B2 Ru3 Sm1 (P6/mmm, no. 191) by DFT-r2SCAN => reflectance (λ = 450 nm) 44 %, reflectance (λ = 550 nm) 43 %, reflectance (λ = 633 nm) 57 %, reflectance (λ = 650 nm) 59 %
Bi1 Lu1 O3 (Pnma, no. 62), Bi_{i} defect, in the growth that favours it most by r2SCAN with HSE06 band edges (remark: further charges may be stable) => ΔE_f(q = +5) with the Fermi energy at the VBM -0.24 eV, ΔE_f(q = +4) with the Fermi energy at the VBM 0.21 eV, ΔE_f(q = +3) with the Fermi energy at the VBM 0.61 eV, ΔE_f(q = +2) with the Fermi energy at the VBM 2.46 eV, ΔE_f(q = +1) with the Fermi energy at the VBM 4.23 eV
HfSiSe (P4/nmm) by DFT-r2SCAN => unscreened free-carrier plasma energy ħω_p 3.51 eV, lowest of the three principal unscreened plasma energies 1.27 eV, lowest plasmon energy 19.98 eV, absorptance averaged over the solar spectrum in the opaque limit 56 %, VLT (10 nm film) 44 %, width of the energy range where the principal components of Re ε differ in sign 0.37 eV
Al1 Rh1 Ru1 Si1 (F-43m, no. 216) by DFT-r2SCAN => real part of the dielectric function at 633 nm 4.7, ε_2 at 633 nm 15